{"formula": "orthorhombic scandium monocarbide", "sg": "Pnma, no. 62", "xc": "r²SCAN", "conventional cell volume (16 atoms) [Å³]": 198.9}
{"formula": "orthorhombic MnS2Sc2Se2", "sg": "Imma, no. 74", "xc": "r²SCAN", "conventional cell volume (28 atoms) [Å³]": 639.0, "volume per atom [Å³]": 22.82}
{"formula": "cubic SrHfO3", "sg": "Pm-3m", "xc": "PBE0", "conventional cell volume [Å³]": 69.95, "number of atoms in the cell": 5}
{"formula": "orthorhombic Ba2Bi3", "sg": "Immm, no. 71", "xc": "PBE", "conventional cell volume [Å³]": 397.4, "number of atoms in the cell": 10, "volume per atom [Å³]": 39.74}
{"formula": "orthorhombic BaCuO3Sr", "sg": "Imm2, no. 44", "xc": "PBEsol", "conventional cell volume [Å³]": 188.0, "number of atoms in the cell": 12, "volume per atom [Å³]": 15.66}
{"formula": "Cr3Si-type Nb3Si", "xc": "optB86b-vdW", "conventional cell volume [Å³]": 133.5, "number of atoms in the cell": 8}
{"formula": "tetragonal La3Si2", "sg": "P4/mbm, no. 127", "xc": "vdW-DF3-opt2", "conventional cell volume (10 atoms) [Å³]": 272.5, "volume per atom [Å³]": 27.25}
{"formula": "cubic manganese", "sg": "Fm-3m, no. 225", "xc": "LAK", "conventional cell volume (4 atoms) [Å³]": 43.32}